Simulation summary

1. Ti(P) alloy at 600 K: r2SCAN free energy of grain boundary segregation -0.740 eV, solute segregation energy at the strongest trapping site -1.053 eV, volume change per solute atom -9.820 Å³
2. Ca in Al at 600 K: r2SCAN free energy of grain boundary segregation -1.13 eV, solute segregation energy at the strongest trapping site -1.44 eV, volume change per solute atom 17.4 Å³